| formula | space group | method | predicted energy of the 5d–4f luminescence of Ce³⁺ [eV] |
|---|---|---|---|
| E-type Gd2Si2O7 | Pnma, No. 62 | an estimate of Ce³⁺'s light (r2SCAN+U ΔSCF and a learned potential's force constants, scaled to measurement) | 3.41 |
| LaOBr | P4/nmm | an estimate of Ce³⁺'s light (r2SCAN+U ΔSCF and a learned potential's force constants, scaled to measurement) | 3.20 |
| double perovskite Ba2CaTeO6 | - | an estimate of Ce³⁺'s light (r2SCAN+U ΔSCF and a learned potential's force constants, scaled to measurement) | 3.12 |
| CaLaAlHfO6 | P21 | an estimate of Ce³⁺'s light (r2SCAN+U ΔSCF and a learned potential's force constants, scaled to measurement) | 3.78 |